Calculated properties

r2SCAN predicts that Hf2ON2 (space group P2_1/m) has an elastic constant (C44) of 49.5 GPa, an elastic constant (C55) of 85.6 GPa, an elastic constant (C66) of 152 GPa, an elastic constant (C15) of 17.4 GPa, an elastic constant (C25) of 29.6 GPa and an elastic constant (C35) of -11.3 GPa.
r2SCAN gives RuAsO4 (space group I4_1md) a mean phonon frequency (Ru) of 273 cm-1, a mean phonon frequency (As) of 258 cm-1 and a mean phonon frequency (O) of 475 cm-1.
r2SCAN+SOC predicts that conduction-band electrons in CaSr2TeO6 (space group P2_1/c) has a highest power factor over relaxation time (300 K) of 5.0 ×10¹⁰ W/(m K² s), a highest power factor over relaxation time (600 K) of 15 ×10¹⁰ W/(m K² s) and a highest power factor over relaxation time (900 K) of 25 ×10¹⁰ W/(m K² s).
r2SCAN gives a (001)-oriented surface of CuLaS2 (space group P2_1/c) (outermost layer half a layer of S, subsurface Cu, from the bulk band edges) a surface electron affinity of 3.5 eV.
PBEsol gives LiGe (space group Cmcm) a net moment of 0.0 μB per atom.
r2SCAN predicts that Hf5Zr (space group P-62m) has a states at Fermi level with spin-orbit coupling of 0.66 per eV per atom and a cohesive energy with spin-orbit coupling of 5.95 eV/atom.
r2SCAN gives Au2MgBa (space group Pnma) a mean Bader basin volume (Ba) of 27.5 Å³, a mean Bader basin volume (Mg) of 7.6 Å³ and a mean Bader basin volume (Au) of 35.7 Å³.
r2SCAN+rVV10 and r2SCAN gives BiSr4NTe (space group I4mm) a strongest Raman line of 317 cm-1, a strongest Raman line percent of area of 36, a strongest Raman line efficiency of 1000 ×10⁻⁹ per cm per sr, a total Raman efficiency of 2900 ×10⁻⁹ per cm per sr and a mean electronic permittivity of 7.22.
r2SCAN predicts that a neutral aluminum monovacancy (site 1 of 5) in Al7CuY2 (space group P4mm) (vs. pure elements, 30 atoms/cell) has a defect formation energy of 0.7 eV.
r2SCAN+rVV10 with HSE06 band edges predicts that a selenium-on-sulfur antisite defect in ordered BaSe0.25S0.75 (space group Cmmm) (on the 4e position, fractional coordinates 0.25, 0.25, 0) has an emission width at 300 K (electron capture at charge +1) of 0.34 eV.
r2SCAN predicts that TlCsSbF5 (space group Cmcm) has a mean Bader charge (Cs) of 0.92 e, a mean Bader charge (Tl) of 0.90 e, a mean Bader charge (Sb) of 2.17 e and a mean Bader charge (F) of -0.80 e.
optB86b-vdW gives AlSiTe3 (space group C2/m) an energy of formation of -0.3 eV per atom.
r2SCAN predicts that RaTlIO6 (space group P312) (calculated at 300 K) has a lattice thermal conductivity of 1.8 W/(m K), an isotopically pure lattice thermal conductivity of 1.8 W/(m K), a lattice thermal conductivity in 100 nm grains of 1.4 W/(m K), a lattice thermal diffusivity of 0.99 mm²/s, an isochoric heat capacity of 1.86 MJ/(m³ K) and a heat capacity weighted anharmonic linewidth percent of frequency of 2.8.
PBEsol gives LuBa2PO6 (space group Fm-3m) a static permittivity of 21.
r2SCAN+rVV10 predicts that C6H18Si2Te (space group C2/c) has a hole mass (along b) of 3.1 m_e, a hole mass (at 16° from [10−1]) of 3.2 m_e and a hole mass (at 4° from [101]) of 8.2 m_e.
r2SCAN gives Al3PtMg3Ge2 (space group P-62m) a field gradient Vzz (Mg) of -0.92 ×10²¹ V/m², a field gradient's asymmetry (Mg) of 0.10, a quadrupole coupling size (Mg) of 4.45 MHz, a highest NQR line (Mg) of 1.33 MHz, a field gradient Vzz (Al) of 1.36 ×10²¹ V/m² and a field gradient's asymmetry (Al) of 0.72.